Calculated properties

[r2SCAN meta-GGA] Mn3Sr2PN3 (space group Imm2, No. 44): mass per unit volume = 4.66 g/cm³, ΔE vs. competing phases = 186 meV atom⁻¹, atomisation energy per atom = 4.14 eV atom⁻¹, density of states at the Fermi energy = 0.13 per eV per atom
[r2SCAN meta-GGA] strontium monoaluminate (space group I-4, No. 82): mass per unit volume = 3.34 g/cm³, atomisation energy per atom = 6.17 eV atom⁻¹
[r²SCAN+U] V3MgO4 (space group C2/m, No. 12): mass per unit volume = 5.07 g/cm³, ΔE vs. competing phases = 11 meV atom⁻¹
[r²SCAN+U] Fe2LiNaO4 (space group Imma, No. 74): mass per unit volume = 4.32 g/cm³, ΔE vs. competing phases = 46 meV atom⁻¹
[r2SCAN meta-GGA] perovskite LuGaO3 (space group Pnma): mass per unit volume = 9.12 g/cm³, ΔE vs. competing phases = 35 meV atom⁻¹, atomisation energy per atom = 6.11 eV atom⁻¹ [experiment: LuGaO3 (phase not stated): density 8.8 g/cm³]
[r2SCAN meta-GGA] Ni6B5 (space group C2, No. 5): mass per unit volume = 7.41 g/cm³, ΔE vs. competing phases = 19 meV atom⁻¹, atomisation energy per atom = 5.60 eV atom⁻¹, density of states at the Fermi energy = 0.38 per eV per atom
[r²SCAN+rVV10] AlNaK2As2 (space group Ibam, No. 72): mass per unit volume = 2.89 g/cm³, ΔE vs. competing phases = -64 meV atom⁻¹, atomisation energy per atom = 2.87 eV atom⁻¹ [experiment: density 2.85 g/cm³ (orthorhombic, X-ray density)]
[r²SCAN+rVV10] Bi2Ba2Te2S3 (space group P-4m2, No. 115): mass per unit volume = 5.82 g/cm³, ΔE vs. competing phases = 81 meV atom⁻¹, atomisation energy per atom = 3.85 eV atom⁻¹
[r2SCAN meta-GGA] La2CuNiO5 (space group C2/c): mass per unit volume = 6.90 g/cm³, ΔE vs. competing phases = 46 meV atom⁻¹, atomisation energy per atom = 5.86 eV atom⁻¹
[r²SCAN+rVV10] B2 GaCo (space group Pm-3m, No. 221): mass per unit volume = 9.26 g/cm³, ΔE vs. competing phases = -17 meV atom⁻¹, atomisation energy per atom = 4.22 eV atom⁻¹, density of states at the Fermi energy = 0.31 per eV per atom
[r2SCAN meta-GGA] RhKO2 (space group P6_3/mmc, No. 194): mass per unit volume = 5.75 g/cm³, ΔE vs. competing phases = -52 meV atom⁻¹, atomisation energy per atom = 4.27 eV atom⁻¹
[DFT (PBEsol)] Al2InP2N (space group P3m1, No. 156): mass per unit volume = 3.651 g/cm³, mean nearest-neighbour (NN) spacing = 2.167 angstrom, unit cell dimension a = 3.751 angstrom, unit-cell parameter c = 9.137 angstrom, mean bond length between the N site and its 4 nearest neighbours = 2.164 angstrom
[r²SCAN+rVV10] Rb2NaBiF6 (space group Fm-3m): mass per unit volume = 4.84 g/cm³, atomisation energy per atom = 3.94 eV atom⁻¹
[r2SCAN meta-GGA] stannite-type copper cobalt germanium sulfide: mass per unit volume = 4.43 g/cm³, ΔE vs. competing phases = -6 meV atom⁻¹, atomisation energy per atom = 3.98 eV atom⁻¹ [experiment: density 4.348 g/cm³ (tetragonal, X-ray density)]
[DFT (PBE)] Ir2LaB2 (space group I4/mmm, No. 139): mass per unit volume = 11.51 g/cm³, ΔE vs. competing phases = 78 meV atom⁻¹, atomisation energy per atom = 6.95 eV atom⁻¹, density of states at the Fermi energy = 0.32 per eV per atom
[r²SCAN+rVV10] cobalt dichloride (space group Fd-3m, No. 227): mass per unit volume = 3.52 g/cm³, ΔE vs. competing phases = 16 meV atom⁻¹, atomisation energy per atom = 3.60 eV atom⁻¹ [experiment: CoCl2 (R-3m): density 3.356 g/cm³ (given as specific gravity), cohesive energy 3.47 eV per atom]
[r2SCAN meta-GGA] Zr3TiRh2 (space group Fmm2): mass per unit volume = 7.62 g/cm³, atomisation energy per atom = 5.98 eV atom⁻¹, density of states at the Fermi energy = 0.93 per eV per atom
[r2SCAN meta-GGA] KVO(SO4)2 (space group P212121): mass per unit volume = 2.78 g/cm³, ΔE vs. competing phases = -19 meV atom⁻¹, atomisation energy per atom = 4.70 eV atom⁻¹
[r2SCAN meta-GGA] Co3YB2 (space group P6/mmm, No. 191): mass per unit volume = 7.42 g/cm³, ΔE vs. competing phases = 34 meV atom⁻¹, atomisation energy per atom = 5.52 eV atom⁻¹, density of states at the Fermi energy = 0.32 per eV per atom
[r²SCAN+U] orthorhombic MoCaO3: mass per unit volume = 5.10 g/cm³ [experiment: density 5.171 g/cm³ (perovskite type, X-ray cell volume)]
[r2SCAN meta-GGA] KAs8 (space group P-3m1, No. 164): mass per unit volume = 4.93 g/cm³, ΔE vs. competing phases = 125 meV atom⁻¹, atomisation energy per atom = 2.70 eV atom⁻¹, density of states at the Fermi energy = 0.22 per eV per atom
[r2SCAN meta-GGA] Mn2Ba2AsP3 (space group Imm2, No. 44): mass per unit volume = 4.80 g/cm³, ΔE vs. competing phases = 61 meV atom⁻¹, atomisation energy per atom = 3.92 eV atom⁻¹
[r²SCAN+rVV10] TaAgS3 (space group Cmcm, No. 63): mass per unit volume = 6.97 g/cm³, ΔE vs. competing phases = -31 meV atom⁻¹, atomisation energy per atom = 4.96 eV atom⁻¹ [experiment: TaAgS3 (phase not stated): density 6.82 g/cm³ (orthorhombic, layered)]
[r²SCAN+rVV10] InSrN (space group P4/nmm, No. 129): mass per unit volume = 5.83 g/cm³, ΔE vs. competing phases = 25 meV atom⁻¹, atomisation energy per atom = 3.78 eV atom⁻¹, density of states at the Fermi energy = 0.16 per eV per atom